According to DFT-r2SCAN, Fr2RaNb2O7 (C2/m) has an a-axis electron effective mass of 0.58 mₑ and a b-axis electron effective mass of 1.1 mₑ.

According to r²SCAN+U, ZnMnRuO6 (P42nm) has an ab-plane effective electron mass of 4.8 mₑ and a me* along c of 10 mₑ.